r²SCAN predicts that monoclinic Ba6PtO5 [C2/m] has a shear modulus G of 27.7 GPa, a modulus of elasticity in tension of 72.6 GPa, a transverse contraction ratio of 0.31, a ρ_calc of 6.59 g/cc, a bulk modulus B of 64.4 GPa and a universal anisotropy index A^U of 0.24.
r²SCAN gives Fe3Se4S2 [Pm] a shear modulus G of 108 GPa and a modulus of elasticity in tension of 255 GPa.
r²SCAN gives orthorhombic VCoRhPt [Pmmm] a shear modulus G of 126 GPa, a modulus of elasticity in tension of 315 GPa, a transverse contraction ratio of 0.25, a ρ_calc of 12.7 g/cc, a bulk modulus B of 208 GPa and a universal anisotropy index A^U of 0.72.
r²SCAN gives monoclinic Na2Mg2(SO4)3 [C2/c] a shear modulus G of 40 GPa and a modulus of elasticity in tension of 101 GPa.